BaCa<sub>2</sub>Ge<sub>3</sub>O<sub>9</sub> (#2); r²SCAN; main component V<sub>zz</sub> of the EFG tensor at Ba: -15.1 ×10²¹ V/m²; quadrupole asymmetry parameter for barium: 0.68; absolute value of eQV_zz/h at the barium nucleus: 86.3 MHz; highest Ba NQR frequency: 46.4 MHz
MgGeF<sub>6</sub> (#148); r²SCAN; main component V<sub>zz</sub> of the EFG tensor at Mg: -0.133 ×10²¹ V/m²; quadrupole asymmetry parameter for magnesium: 0.00; absolute value of eQV_zz/h at the magnesium nucleus: 0.640 MHz; highest Mg NQR frequency: 0.192 MHz; main component V<sub>zz</sub> of the EFG tensor at Ge: -0.30 ×10²¹ V/m²; quadrupole asymmetry parameter for germanium: 0.00
Ag<sub>2</sub>MgGaS<sub>4</sub> (silver magnesium gallium sulfide) (#82); r²SCAN; main component V<sub>zz</sub> of the EFG tensor at Mg: -0.22 ×10²¹ V/m²; quadrupole asymmetry parameter for magnesium: 0.00; absolute value of eQV_zz/h at the magnesium nucleus: 1.08 MHz; highest Mg NQR frequency: 0.325 MHz; main component V<sub>zz</sub> of the EFG tensor at Ga: 0.28 ×10²¹ V/m²; quadrupole asymmetry parameter for gallium: 0.00
Fe2Pt8Ag (C2/m); r²SCAN; main component V<sub>zz</sub> of the EFG tensor at Fe: -1.47 ×10²¹ V/m²; quadrupole asymmetry parameter for iron: 0.25; main component V<sub>zz</sub> of the EFG tensor at Ag: -1.73 ×10²¹ V/m²
Ca-Rh-Al compound CaRhAl (#57); r²SCAN; main component V<sub>zz</sub> of the EFG tensor at Al: -2.53 ×10²¹ V/m²; quadrupole asymmetry parameter for aluminum: 0.65; absolute value of eQV_zz/h at the aluminum nucleus: 8.97 MHz; highest Al NQR frequency: 2.52 MHz
Bi<sub>3</sub>ScO<sub>6</sub> (bismuth scandium oxide) (#14); r²SCAN; main component V<sub>zz</sub> of the EFG tensor at Sc: 1.08 ×10²¹ V/m²; quadrupole asymmetry parameter for scandium: 0.35; absolute value of eQV_zz/h at the scandium nucleus: 5.73 MHz; highest Sc NQR frequency: 1.21 MHz
CsScThSe5 (Cmcm); r2SCAN+rVV10; main component V<sub>zz</sub> of the EFG tensor at Cs: 4.41 ×10²¹ V/m²; quadrupole asymmetry parameter for cesium: 0.19; absolute value of eQV_zz/h at the cesium nucleus: 0.365 MHz; highest Cs NQR frequency: 0.078 MHz; main component V<sub>zz</sub> of the EFG tensor at Sc: 1.47 ×10²¹ V/m²; quadrupole asymmetry parameter for scandium: 0.84
SrAc<sub>2</sub>H<sub>8</sub> (strontium actinium hydride) (#71); r²SCAN; main component V<sub>zz</sub> of the EFG tensor at Sr: 2.52 ×10²¹ V/m²; quadrupole asymmetry parameter for strontium: 0.09; absolute value of eQV_zz/h at the strontium nucleus: 18.6 MHz; highest Sr NQR frequency: 3.09 MHz; main component V<sub>zz</sub> of the EFG tensor at Ac: -10.2 ×10²¹ V/m²; quadrupole asymmetry parameter for actinium: 0.49
PbMgNpO<sub>6</sub> (lead magnesium neptunium oxide) (#163); r²SCAN; main component V<sub>zz</sub> of the EFG tensor at O: 7.95 ×10²¹ V/m²; quadrupole asymmetry parameter for oxygen: 0.51; absolute value of eQV_zz/h at the oxygen nucleus: 4.92 MHz; highest O NQR frequency: 1.41 MHz
SrNb<sub>4</sub>O<sub>6</sub> (strontium niobium oxide) (#123); r²SCAN; main component V<sub>zz</sub> of the EFG tensor at Sr: -0.33 ×10²¹ V/m²; quadrupole asymmetry parameter for strontium: 0.00; absolute value of eQV_zz/h at the strontium nucleus: 2.45 MHz; highest Sr NQR frequency: 0.408 MHz
FeOF (#62); r2SCAN+U; main component V<sub>zz</sub> of the EFG tensor at Fe: 4.99 ×10²¹ V/m²; quadrupole asymmetry parameter for iron: 0.31; main component V<sub>zz</sub> of the EFG tensor at O: -5.39 ×10²¹ V/m²; quadrupole asymmetry parameter for oxygen: 0.38; absolute value of eQV_zz/h at the oxygen nucleus: 3.34 MHz; highest O NQR frequency: 0.975 MHz
Ce(CO<sub>3</sub>)F (#190); r2SCAN+U; main component V<sub>zz</sub> of the EFG tensor at C: 3.17 ×10²¹ V/m²; quadrupole asymmetry parameter for carbon: 0.06